crystal; space group; system; functional; remark; result
copper zirconium sulfide Cu₄Zr₇S₁₆; R3m, no. 160; Zr_{Cu}, site 3a at 0 0 0.29; r2SCAN with HSE06 band edges; "further charges may be stable; Its formation energy is below zero at every Fermi level, so either the crystal takes up this defect in bulk, or a competing phase that would limit it isn't listed"; "(3+/2+) level relative to the valence band maximum 1.02 eV; (3+/2+) level's depth below the conduction band minimum 0.07 eV; (2+/1+) level relative to the valence band maximum 1.06 eV; (2+/1+) level's depth below the conduction band minimum 0.03 eV; (1+/0) level relative to the valence band maximum 1.08 eV; (1+/0) level's depth below the conduction band minimum 0.01 eV"
magnesium tin selenide Mg₄SnSe₆; Cc, no. 9; vanadium substitutional on Sn; DFT-HSE06; -; "(1+/0) level relative to the valence band maximum 0.83 eV; (1+/0) level's depth below the conduction band minimum 1.85 eV; (0/1−) level relative to the valence band maximum 1.53 eV; (0/1−) level's depth below the conduction band minimum 1.15 eV"